DFT results

Calculations on UPtGa5 [P4/mmm] with r²SCAN yield a states at Fermi level with spin-orbit coupling of 0.44 per eV per atom. Calculations on substitutional carbon on the yttrium site in Y40O60 glass (mean value for the sites sampled) with HSE (remark: this method failed its lab check; a learned potential made the glass) yield a transition level above valence band (+1/0) of 4.48 eV, a transition level below conduction band (+1/0) of 0.68 eV, a transition level above valence band (0/-1) of 2.36 eV, a transition level below conduction band (0/-1) of 2.80 eV, a transition level above valence band (+1/-1) of 3.42 eV and a transition level below conduction band (+1/-1) of 1.74 eV. Calculations on monoclinic Rh2Ni2Ti3 [C2/m, no. 12] with r²SCAN yield an interband ε2 (0.5 eV) of 67, an interband ε2 (0.75 eV) of 63, an interband ε2 (1 eV) of 40, an interband ε2 (1.25 eV) of 33, an interband ε2 (1.5 eV) of 34 and an interband ε2 (2 eV) of 32. With r²SCAN, we obtain for tetragonal RhRuTaGe [I-4m2, no. 119] a formation energy of -0.48 eV/atom. With r²SCAN+rVV10, we obtain for C16H16O5S [P-1] an electrons per atom (filled shells, C 2p) of 2.8, a band centre from the valence band top (filled shells, C 2p) of -4.72 eV, an electrons per atom (filled shells, H 1s) of 0.7, a band centre from the valence band top (filled shells, H 1s) of -5.42 eV, an electrons per atom (filled shells, O 2p) of 4.6 and a band centre from the valence band top (filled shells, O 2p) of -3.96 eV. Calculations on Hf2Au3 [I4/mmm] with r²SCAN yield a mean Bader basin volume (Hf) of 13.7 Å³ and a mean Bader basin volume (Au) of 22.3 Å³. With r²SCAN, we obtain for hexagonal Al3IrTi2 [P63/mmc, no. 194] a states at the Fermi level of 0.51 per eV per atom. With r²SCAN, we obtain for Y6ScAl2 [C2/m] a resistivity times mean free path along worst axis of 77.3 ×10⁻¹⁶ Ω m². Calculations on a fluorine vacancy in monoclinic C18H6F6N2O4 [P21/c, no. 14] (at (0.33, 0.02, 0.72) on a 4e lattice site) with HSE (remark: further charges may be stable) yield a transition level above valence band (0/-1) of 2.76 eV and a transition level below conduction band (0/-1) of 0.63 eV. With r²SCAN+rVV10, we obtain for monoclinic GaSr2SiP [P21/m, no. 11] (absolute temperature 600 K) a median free path (heat carriers) of 11 nm, a median speed (heat carriers) of 2.2 km/s and a median lifetime (heat carriers) of 5.1 ps. Calculations on orthorhombic Pt5V3 [Cmmm, no. 65] with GGA-PBEsol yield a density of states within about 0.4 eV of the Fermi level of 1.071 states/eV per atom, a shear modulus (Hill average) of 133.8 GPa, a Young's modulus (Hill average) of 344.4 GPa, a highest zone-centre vibration of the computed cell of 281.1 cm⁻¹, a Poisson's ratio (Hill average) of 0.287 and a longitudinal speed of sound in a polycrystal of 5.197 km/s. With r²SCAN, we obtain for orthorhombic Al3Y2Ge [Pmm2, no. 25] an electrons per atom (filled shells, Ge 4p) of 3.1 and a band centre from the Fermi level (filled shells, Ge 4p) of -3.32 eV. With r²SCAN, we obtain for rhombohedral CaIrB2O6 [R-3, no. 148] (absolute temperature 600 K) a median speed (heat carriers along the best direction) of 2.7 km/s and a median lifetime (heat carriers along the best direction) of 4.9 ps. Calculations on a zinc self-interstitial in monoclinic Zn7MgO8 [Cm, no. 8] (at the defect's most favorable μ limit) with r²SCAN with HSE06 band edges (remark: further charges may be stable) yield a formation energy with Fermi level at valence band top (charge +2) of -1.72 eV and a formation energy with Fermi level at valence band top (charge 0) of 3.69 eV. With r²SCAN, we obtain for tetragonal EuRb2P4O12 [I-4, no. 82] an energy above hull of 5 meV/atom, a cohesive energy of 5.28 eV/atom and a density of 3.58 g/cm³. With r²SCAN, we obtain for hexagonal Zn3Pd2Sr [P6/mmm, no. 191] a states at the Fermi level of 0.42 per eV per atom. With r²SCAN, we obtain for HoNiSn [Pnma] a plasma frequency of 3.56 eV, a rms Fermi velocity of 4.32 ×10⁵ m/s, a resistivity times mean free path of 17.7 ×10⁻¹⁶ Ω m², a lowest plasma frequency of 3.16 eV, a highest plasma frequency of 4.24 eV and a resistivity times mean free path along best axis of 12.1 ×10⁻¹⁶ Ω m². Calculations on Ti12Al3Sn [Pmmm] with r²SCAN yield a site moments (Sn) of -0.04 μB. Calculations on monoclinic SnGeSe4 [C2/m, no. 12] (+0.75% isotropic strain within the (100) plane) with rVV10 yield a calculated band gap of 0.00 eV. Calculations on a film of titanium monoselenide (10-10) on hafnium diselenide (0001) with r²SCAN+rVV10 (remark: this method failed a lab check: work of separation) yield a work of separation of 0.32 J/m². With r²SCAN+rVV10, we obtain for 77Ga2O3-23SnO2 glass (mol%) (remark: a learned potential made the glass) a harmonic heat capacity (100 K) of 0.190 J/(g K), a harmonic heat capacity (150 K) of 0.288 J/(g K), a harmonic heat capacity (200 K) of 0.365 J/(g K), a harmonic heat capacity (250 K) of 0.424 J/(g K), a harmonic heat capacity (300 K) of 0.468 J/(g K) and a harmonic heat capacity (400 K) of 0.526 J/(g K). Calculations on the S 2p XPS peak of monoclinic InCdAgS3 [Cm, no. 8] (reference: 2H-TaS2, in space group 194) with r²SCAN yield a binding energy from the valence band top of 161.47 eV, a binding energy shift of 0.66 eV, an initial state part of the shift of 0.18 eV and a screening part of the shift of 0.48 eV. With r²SCAN, we obtain for orthorhombic Pd4Sb [Cmmm, no. 65] a unscreened plasma energy of free electrons of 5.62 eV, a least unscreened plasma energy over polarisations of 5.20 eV, a plasmonic quality −ε1/ε2 at 633 nm of 0.31, a sunlight absorbed by an opaque piece of 36 %, a daylight through a 10 nm film of 27 % and a width of hyperbolic range of 0.00 eV. With r²SCAN, we obtain for orthorhombic Ga2Mg5La [Immm, no. 71] a width of hyperbolic range of 0.00 eV and a mean interband ε2 from 800 to 2500 nm of 36.